Task: estimate the r2SCAN+U result for the VP₂O₇ (1 0 0) surface [P2₁] (terminated by O over O, from the bulk band edges).
Answer: VBM depth below vacuum 8.19 eV

Q: What does r2SCAN meta-GGA give for SnPd₃Ba₃ [Cmcm]?
A: The second-order elastic constant C11 is 67.3 GPa, the second-order elastic constant C12 is 37.5 GPa, the second-order elastic constant C13 is 38.5 GPa, the second-order elastic constant C22 is 55.1 GPa, the second-order elastic constant C23 is 28.4 GPa and the second-order elastic constant C33 is 60.2 GPa.

As measured, Cr3B4 (Immm) has a density of 5.76 g/cm³ (theoretical density).
Q: What does GGA-PBEsol give for Cr₃B₄ [Immm]?
A: The mass density is 6.08 g/cc, the formation energy with respect to competing phases is 20 meV/atom and the N(E_F) is 0.66 per eV per atom.

Q: What does r2SCAN+U give for HfNi₂Na₃O₆ [C2/m]?
A: The nearest-neighbour Ni–O distance is 2.03 angstrom, the nearest-neighbour Hf–O distance is 2.08 angstrom and the nearest-neighbour Na–O distance is 2.31 angstrom.

Q: What does r2SCAN meta-GGA give for AlZn₂AgSe₄ [I-42m]?
A: The averaged Ag self-IFC is 56 N/m, the averaged Zn self-IFC is 90 N/m, the averaged Al self-IFC is 173 N/m and the averaged Se self-IFC is 138 N/m.

Q: What does Boltzmann equation in PET-OMat, on a structure that the potential relaxed and DFT didn't give for BaSr2Y2Cu2PtO10 [Cm] (temperature: 300) (remark: without scattering by spins)?
A: The MLIP-BTE ⟨κ_lat⟩ at room temperature is 1.40 W/m·K, the lattice thermal conductivity (LTC) along the highest-LTC direction, MLFF-based BTE, 300 K is 1.75 W/m·K, the lowest principal lattice thermal conductivity (LTC) at room temperature from a phonon BTE calculation with a machine learning potential (MLP) is 1.00 W/m·K, the highest-to-lowest directional ratio of lattice thermal conductivity κ_l at room temperature obtained by solving the BTE with a machine learning potential (MLP) is 1.74, the mean phonon thermal conductivity κ_ph at room temperature for isotopically pure material (Boltzmann transport, machine-learned force field) is 1.41 W/m·K and the κ_ph(300 K) along a from Boltzmann transport with a machine-learned force field is 1.34 W/m·K.

Task: estimate the r2SCAN+rVV10 result for lithium niobate (11-20) with a Zr₂Ni (101) overlayer.
Answer: shortest interfacial contact distance 2.02 angstrom and interface dipole -1.11 eV

Q: What does a calculation of effective masses (r2SCAN on HSE06's structure, without spin-orbit coupling) give for Zr₃GeO₈ [I-42m]?
A: The splitting between the top two valence bands at the VBM is 0.00 eV.

Q: What does r2SCAN+rVV10 give for F-43m AlP(110) on F-43m CdTe(100), fit 2?
A: The work of interfacial separation is 0.437 J m⁻², the shortest interfacial contact distance is 2.54 angstrom and the interface dipole is 0.432 eV.

Task: estimate the r2SCAN+U result for TiYO₃ [Pca2₁].
Answer: mass density 4.86 g/cc and formation energy with respect to competing phases 56 meV/atom

Q: What does r2SCAN meta-GGA give for AlPd₃La₂ [P6₃/mmc]?
A: The Al 3p orbital occupancy per atom is 2.1 and the mean energy of the filled aluminum 3p states measured from the Fermi level is -2.58 eV.

Q: What does DD-RSH-CAM give for a Li substitutional on Ca in spurrite (Ca₅Si₂O₁₁C) (site 4e at 0.33 0.01 0.13) (remark: further charges may be stable)?
A: The (0/1−) defect level above the top of the valence band is 1.97 eV and the (0/1−) defect level below the bottom of the conduction band is 6.58 eV.

Task: estimate the HSE06 with spin–orbit coupling result for holes in U₂K₂O₇ [P2₁/c].
Answer: peak thermoelectric power factor per relaxation time at room temperature 6.6 ×10¹⁰ W/(m K² s), peak thermoelectric power factor per relaxation time at 600 K 12 ×10¹⁰ W/(m K² s) and peak thermoelectric power factor per relaxation time at 900 K 14 ×10¹⁰ W/(m K² s)

Q: What does r2SCAN shifted to the HSE06 gap give for YCaPS [R3m]?
A: The calculated offset of the absorption onset above the band gap is 0.73 eV, the direct absorption onset at α = 10 μm⁻¹ is 2.29 eV, the absorption coefficient at 589 nm from direct transitions is 5.9 per μm and the limiting efficiency of a 0.5-micrometre-thick solar cell based on the direct absorption spectrum is 12.7 %.

Q: What does r2SCAN meta-GGA give for ZnMgTe₂ [P-4m2] (4 + 4 superlattice)?
A: The isotropic average of the lattice thermal conductivity tensor at room temperature is 9.837 W/m·K, the κ_ph(300 K) perpendicular to the c axis is 10.76 W/m·K, the phonon thermal conductivity along the c-axis at room temperature is 7.985 W/m·K and the average κ_L at room temperature (isotopically pure) is 10.21 W/m·K.

Q: What does r2SCAN+rVV10 shifted to the HSE06 gap give for C₂H₇CuNO₆P₂ [P2₁/c]?
A: The refractive index at 589 nm at 3° to the c axis is 1.60, the refractive index nearly perpendicular to (100) at a wavelength of 589 nm is 1.63 and the index of refraction for b-polarized light (589 nm) is 1.65.

Q: What does phonons alone in r2SCAN, at 300 K give for InCdNa₃ [P2₁/m]?
A: The electron mean free path λ at room temperature (r2SCAN, with any SOC correction) is 9.1 nm and the phonon contribution to the electrical resistivity at room temperature is 26.80 uOhm cm.

Task: estimate the r2SCAN meta-GGA result for Ir₃RhFe₂ [Cmcm].
Answer: mean net atomic charge of Fe from Bader analysis 0.71 e, mean net atomic charge of Rh from Bader analysis -0.22 e and mean net atomic charge of Ir from Bader analysis -0.40 e

Task: estimate the HSE06 hybrid DFT result for TcOsLi₄O₆ [C2].
Answer: calculated smallest direct band-gap energy E_g,dir 1.94 eV

Q: What does r2SCAN with spin–orbit coupling give for Cu₃TlSe₂ [C2/m] (remark: The undoped crystal's own electrons and holes change the coefficient by 10 μV/K or more up to 10¹⁹ per cm³ at 300 K, up to 10²⁰ at 600 K and up to 10²⁰ at 900 K, and the second set's often at heavier doping and lower temperature too. Those values, of which some even have their sign reversed, hang on the gap, and on giving electrons and holes the same relaxation time. r2SCAN usually makes a gap too narrow. HSE06 gives these bands a gap of 0.62 eV)?
A: The intrinsic carrier concentration at room temperature is 9.9e+17 cm⁻³, the intrinsic carrier concentration at 600 K is 1.7e+19 cm⁻³ and the intrinsic carrier concentration at 900 K is 6.4e+19 cm⁻³.

Task: estimate the HSE06 with spin–orbit coupling result for a Zn₀.₈₁₂₅Cd₀.₁₈₇₅Se₀.₈₁₂₅Te₀.₁₈₇₅/HgₓMg₁₋ₓSe (x = 0.1875) heterostructure, strained to InP (001).
Answer: electron barrier from Zn₀.₈₁₂₅Cd₀.₁₈₇₅Se₀.₈₁₂₅Te₀.₁₈₇₅ into Hg₀.₁₈₇₅Mg₀.₈₁₂₅Se -0.0782 eV, hole barrier from Zn₀.₈₁₂₅Cd₀.₁₈₇₅Se₀.₈₁₂₅Te₀.₁₈₇₅ into Hg₀.₁₈₇₅Mg₀.₈₁₂₅Se 0.757 eV, calculated energy gap of Zn₀.₈₁₂₅Cd₀.₁₈₇₅Se₀.₈₁₂₅Te₀.₁₈₇₅ 1.78 eV and calculated energy gap of Hg₀.₁₈₇₅Mg₀.₈₁₂₅Se 2.46 eV

Q: What does HSE06+D3 give for BiCuOSe [P4/nmm]?
A: The formation enthalpy is -0.74 eV atom⁻¹.

Task: estimate the r2SCAN meta-GGA result for Cu13Ge3WS16 [P-43n].
Answer: incompressibility 80 GPa

Q: What does HSE06 hybrid DFT give for the PdCoFeMn (1 1 0) surface [P4mm] (5.8 Å film) (remark: doubtful: the cells may be in different spin or electronic states, so their differences needn't come from the stated change)?
A: The DOS near E_F (about ±0.2 eV) is 0.322 states/eV per atom, the spin polarization near the Fermi level is -26.46 % and the largest on-site spin moment is 4.273 μB.

Q: What does r2SCAN meta-GGA give for Pd₁₂YB₄ [Im-3]?
A: The density of states at the Fermi level is 0.18 per eV per atom.

Q: What does HSE06 with spin–orbit coupling give for holes in V₂Mg₂O₇ [C2/c] (remark: The holes are so heavy that they may hop rather than move in bands, which the calculation assumes)?
A: The thermoelectric power at 900 K and a carrier density of 1e+18 cm⁻³ is 859 μV/K, the thermoelectric power at 900 K and a carrier density of 1e+19 cm⁻³ is 661 μV/K, the thermoelectric power at 900 K and a carrier density of 1e+20 cm⁻³ is 462 μV/K and the thermoelectric power at 900 K and a carrier density of 1e+21 cm⁻³ is 265 μV/K.

Q: What does r2SCAN+U give for Ce3O4Br [Cmcm]?
A: The Ce 5d orbital occupancy per atom is 1.2, the centroid of the occupied Ce 5d PDOS (E_VBM = 0) is -4.72 eV, the Ce 4f orbital occupancy per atom is 1.2, the centroid of the occupied Ce 4f PDOS (E_VBM = 0) is -0.49 eV, the O 2p orbital occupancy per atom is 4.7 and the centroid of the occupied O 2p PDOS (E_VBM = 0) is -4.17 eV.

Q: What does r2SCAN+rVV10 give for RbCuIrCl6 [C2]?
A: The total magnetic moment per atom is 0.11 μB per atom.

Task: estimate the r2SCAN meta-GGA result for the (10-11) surface of Li3ScIn4 [R-3m].
Answer: work function 3.72 eV

Q: What does r2SCAN meta-GGA give for Sc₂La₂BaO₇ [P4₂/mnm]?
A: The second-order elastic constant C11 is 225 GPa, the second-order elastic constant C12 is 89.2 GPa, the second-order elastic constant C13 is 104 GPa, the second-order elastic constant C33 is 230 GPa, the second-order elastic constant C44 is 77.9 GPa and the second-order elastic constant C66 is 78.8 GPa.

Q: What does r2SCAN+D4 give for BiGeTe₃ [R-3]?
A: The shear modulus μ is 13 GPa and the elastic modulus is 32 GPa.

Q: What does PET-MAD-S 1.6 (machine-learned potential) give for Pd₂Ta [I4/mmm]?
A: The c11 is 215.2 GPa, the c12 is 225.4 GPa, the c13 is 133.9 GPa, the c33 is 360.1 GPa and the c44 is 73.32 GPa.